BaPbO2 [P2_1/c, no. 14] by r2SCAN -> unit cell volume (16 atoms) 323.5 Å³, volume per atom 20.22 Å³
HfZrCSe [P-6m2, no. 187] by PBEsol -> unit cell volume 125.7 Å³, number of formula units Z 2, volume per atom 15.72 Å³
RbBiCr2O8 [Pnna] by r2SCAN -> volume of the conventional unit cell (Z = 4) 750.7 Å³
Ag2CdSnS4 [Pm, no. 6] by r2SCAN+rVV10 -> cell volume V (8 atoms) 194.8 Å³, volume per atom 24.35 Å³
Cs2ZnSi [Cmcm, no. 63] by HISS -> cell volume (16 atoms) 614.2 Å³
Cd2TiGeO6 [R3] by AM05 -> unit cell volume (hexagonal axes, 30 atoms) 351.4 Å³, volume per atom 11.71 Å³
SmMnSbO [P4/nmm, no. 129] by r2SCAN -> unit-cell volume (Z = 2) 163.0 Å³
SiC2O6 [C222] by PBEsol -> conventional cell volume (18 atoms) 176.6 Å³